Simulation summary

[rev-vdW-DF2] triclinic C₃H₆Cl₆Si₃ (P1̄, no. 2), at 2 GPa: calculated minimum vertical band gap = 5.244 eV
[DFT (PBEsol)] trigonal CGaHfTi (P3̄m1, no. 164), Si_C (next to 6 Ti), 1 in 8: energy of substitution = 2.57 eV
[HSE06 hybrid DFT] tetragonal F₅Fr₂MoO (I4mm, no. 107): calculated bandgap energy = 3.31 eV
[strained cells' stresses (r²SCAN+rVV10)] rhombohedral ScSe₂Tl (R3̄m, no. 166), temperature: 300, bands: hse06, carriers: electrons, doping: 19: longitudinal modulus M passed to AMSET = 90 GPa
[r²SCAN+rVV10] monoclinic Bi₃S₆Sb (P2₁/m, no. 11): volume = 26.0 Å³ per atom
[r²SCAN+rVV10] monoclinic Al₅CuTe₈ (C2, no. 5): average phonon frequency of the Cu atoms = 122 cm-1, average phonon frequency of the Al atoms = 277 cm-1, average phonon frequency of the Te atoms = 105 cm-1
[r2SCAN meta-GGA] monoclinic Cu₄Ga₇Sc₃ (C2/m, no. 12): bulk modulus B = 106 GPa
[r²SCAN+rVV10] In₂O₃-SnO₂ glass (27.6 mol% SnO₂, balance In₂O₃) (remark: a learned potential made the glass): Cahill–Pohl κ_min at 300 K = 0.90 W/m·K, Cahill-Pohl lower limit to the thermal conductivity at high T = 1.0 W/m·K, longitudinal acoustic (LA) sound velocity vLA = 5.02 km s⁻¹, transverse sound velocity = 2.52 km s⁻¹
[HSE06 hybrid DFT] orthorhombic C₆H₆O₇ (P2₁2₁2₁, no. 19): calculated direct band gap = 6.28 eV, calculated energy gap including spin-orbit interaction = 6.26 eV
[HSE06+SOC] γ-germanium nitride, free holes: Seebeck coefficient (1e+18 cm⁻³ doping, 600 K) = 828 μV/K, Seebeck coefficient (1e+19 cm⁻³ doping, 600 K) = 630 μV/K, Seebeck coefficient (1e+20 cm⁻³ doping, 600 K) = 431 μV/K, Seebeck coefficient (1e+21 cm⁻³ doping, 600 K) = 236 μV/K
[r²SCAN+rVV10] Sr3SbSe4 (I4/mmm): E_form = -1.75 eV/atom
[r2SCAN meta-GGA] tetragonal InRh₂Ti₂ (P4/mbm, no. 127): optical reflectivity R at 450 nm = 53 %, optical reflectivity R at 550 nm = 59 %, optical reflectivity R at 633 nm = 58 %, optical reflectivity R at 650 nm = 58 %
[r2SCAN meta-GGA] trigonal Al₃AsPSb (P3m1, no. 156), +2.4% biaxial strain in the (11-20) plane: calculated minimum vertical band gap = 0.771 eV
[DFT (PBEsol)] hexagonal In₃PtSn₂Sr₃ (P6̄2m, no. 189), +1% uniaxial strain along [0001]: density of states N(E) averaged over approximately EF ± 0.2 eV = 0.378 states/eV per atom, energy relative to the unstrained structure = 0.626 meV atom⁻¹, axial stress under uniaxial loading (tensile positive) = 0.745 GPa
[v2-sregTM] rhombohedral Co₃Cr₂Sn₂ (R3m, no. 160), +2% biaxial strain in the (0001) plane: density of states N(E) averaged over approximately EF ± 0.2 eV = 0.955 states/eV per atom, near-EF spin polarization = 80.66 %, largest on-site spin moment = 2.551 μB
[DFT (PBEsol)] TiNbCN (Pmma): frequency of the lowest Γ-point optical mode (negative values denote imaginary frequencies) = 188.1 cm-1, EPC constant λ = 0.422, mean free path le of conduction electrons at 300 K = 6.783 nm